Crystal  Space group  Theory  Result
TaNbN2  #174  PET-OMAD-S (machine-learned potential)  cell volume 135.5 Å³; number of atoms in the cell 12
Na2Li2HfO4  #12  SevenNet-l3i5+D3(BJ) (machine-learned potential)  cell volume 212.3 Å³; number of atoms in the cell 18
TaIr4Al5  P4/mmm  MACE-MPA-0 (machine-learned potential)  cell volume 141.9 Å³; number of atoms in the cell 10
KCu4Te4  #51  r2SCAN  cell volume 506.5 Å³; number of formula units Z 2; volume per atom 28.14 Å³
Bi2AsPSe8  #1  rVV10  cell volume 343.4 Å³; number of atoms in the cell 12
HfNbC2  #187  PBEsol  cell volume (4 atoms) 48.05 Å³; volume per atom 12.01 Å³
brownmillerite Ba2In2O5  -  r2SCAN  cell volume 613.4 Å³; number of atoms in the cell 36; volume per atom 17.04 Å³
Ta4Mo3Ir  #47  PET-OMAD-S (machine-learned potential)  cell volume 129.5 Å³; number of atoms in the cell 8
YAu2Sn  I4/mmm  vdW-DF2  cell volume (8 atoms) 190.2 Å³
IrPtSnP  #107  r2SCAN  cell volume 335.5 Å³; number of atoms in the cell 16; volume per atom 20.97 Å³
KHg2InBr8  #2  r²SCAN+rVV10  cell volume 387.7 Å³; number of atoms in the cell 12
LiSbS2  #15  SevenNet-0 (machine-learned potential)  cell volume 345.7 Å³; number of atoms in the cell 16
Mg6GaSn  Amm2  LDA  cell volume 343.4 Å³; number of formula units Z 2; volume per atom 21.46 Å³
AuAg2In  #47  PET-MAD-S 1.6 (machine-learned potential)  cell volume 74.06 Å³; number of atoms in the cell 4
CuCdAlS3  Cm  SevenNet-l3i5 (machine-learned potential)  cell volume (Z = 2) 252.0 Å³
WAlGe  #107  PET-OMat-S (machine-learned potential)  cell volume (Z = 2) 92.14 Å³
MnAl2O5  C2/m  r²SCAN+U  cell volume 154.9 Å³; number of atoms in the cell 16
YFeIn5  #123  PBEsol  cell volume (7 atoms) 152.9 Å³
Sr2Zn6Ge3  #189  r2SCAN  cell volume (11 atoms) 218.4 Å³
Mn3B4  Immm  PBE  cell volume (14 atoms) 111.3 Å³; volume per atom 7.950 Å³
HfVF6  Fm-3m  LDA  cell volume 502.1 Å³; number of atoms in the cell 32
RhVO4  #18  r2SCAN  cell volume 119.4 Å³; number of atoms in the cell 12
LiSc2BCl2  #164  r2SCAN  cell volume (Z = 1) 104.0 Å³; volume per atom 17.33 Å³
Ba2FeO4  P21/c  r2SCAN  cell volume (28 atoms) 472.6 Å³; volume per atom 16.88 Å³